Calculated properties

crystal, space group, functional, result
ZrRu6Si6 (zirconium ruthenium silicide), "P6/mmm, hexagonal", r2SCAN, cell volume V 187.4 Å³; number of formula units Z 1
PtZrS2Se2, "P3m1, trigonal", PBE+D3(BJ), cell volume V (12 atoms) 258.6 Å³